{"formula": "barium calcium telluride BaCaTe4", "sg": "P4/nbm, no. 125", "xc": "r²SCAN + SOC", "spin-orbit-induced spin splitting in the valence band [meV]": 0.00, "linear spin-splitting coefficient for holes [eV Å]": 0.00, "spin splitting of the conduction band [meV]": 0.00, "k-linear conduction-band spin-splitting coefficient [eV Å]": 0.00}
{"formula": "Ag4CdHgSi2Se2Te6", "sg": "Cm, no. 8", "xc": "DFT (PBEsol)", "remark": "doubtful: it relaxed to a cell whose proportions differ from the given one's by over 8%", "mean atomic volume [Å³ per atom]": 29.1}
{"formula": "strontium fluoride SrF3", "sg": "P21/m, no. 11", "xc": "DFT (r2SCAN)", "hull distance [meV atom⁻¹]": 48, "cohesive energy of the solid [eV per atom]": 4.25, "ρ [g/cc]": 4.30}
{"formula": "Zn2TiO4", "sg": "P4322", "xc": "DFT (r2SCAN)", "high-frequency dielectric constant": 4.86, "ε_ionic": 17.6, "refractive index n": 2.21, "birefringence": 0.009, "below-bandgap Fresnel reflectance": 0.141, "high-frequency polarizability α∞ [Å³ per formula unit]": 10.1, "experiment": "Zn2TiO4 (Fd-3m): refractive index = 2.17 (at 589 nm)"}